Computed values

## HoInSe2 in No. 166
r2SCAN+rVV10 results
remark: 4f levels left out
calculated band gap: 0.9 eV

## hafnium zirconium lanthanum oxide glass (Hf0.39Zr0.36La0.25O1.875)
r2SCAN+rVV10 results
remark: a learned potential made the glass
average Born effective charge of Hf: 4.98 e
average Born effective charge of La: 4.26 e
average Born effective charge of O: -2.57 e
average Born effective charge of Zr: 5.02 e

## copper(II) sulfate in No. 15
DFT (r2SCAN) results
elastic modulus c46: 5.1 GPa

## pure-silica chabazite (silicon dioxide) in No. 166
DFT (r2SCAN) results
distance to the convex hull: 21 meV per atom
atomisation energy per atom: 6.45 eV/atom
volumetric mass density: 1.51 g/cm3
lab value: SiO2 (amorphous, fused quartz): density = 2200 kg/m³ (298 K); SiO2 (α): cohesive energy = 1851 kJ/mol, or 6.395 eV per atom (0 K, from formation enthalpies)

## ZrTi3Mn2 in No. 123
DFT (r2SCAN) results
orbital-resolved DOS at E_F for Zr 4d (eV⁻¹ per Zr atom): 1.37
orbital-resolved DOS at E_F for Ti 3d (eV⁻¹ per Ti atom): 0.65
orbital-resolved DOS at E_F for Mn 3d (eV⁻¹ per Mn atom): 0.87

## C32H28CuN4O8 in No. 2
hybrid DFT (HSE06) results
calculated smallest direct band-gap energy E_g,dir: 2.28 eV

## Mg2Pd3Sb in No. 164, -2.4% biaxial strain parallel to (0001)
r2SCAN+SOC results
mean atomic volume: 16 A^3/atom

## MgZnGa in No. 187
DFT (r2SCAN) results
dip position in the reflection spectrum: 460 nm
reflectance at the dip minimum: 60 %

## (S6)(As4O6) in No. 166
the Bethe-Salpeter equation (on r2SCAN's bands) results
S_1 exciton binding energy (BSE): 1.281 eV
energy difference ΔE between the first non-dark singlet state and the lowest singlet state: 700 meV
E(S_1) − E(T_1): 342.9 meV

## CsLaTe2 in No. 166
r2SCAN+rVV10 results
energy separation ΔE to the next valence band: 0.00 eV

## SrCaSb2As2 in No. 6
r2SCAN+rVV10 results
mean atomic volume: 27 A^3/atom

## YNi4ZnSn2 in No. 166
DFT (r2SCAN) results
interband part of Im ε(ω) at a photon energy of 0.5 eV: 73
interband part of Im ε(ω) at a photon energy of 0.75 eV: 41
interband part of Im ε(ω) at a photon energy of 1 eV: 25
interband part of Im ε(ω) at a photon energy of 1.25 eV: 20
interband part of Im ε(ω) at a photon energy of 1.5 eV: 16
interband part of Im ε(ω) at a photon energy of 2 eV: 13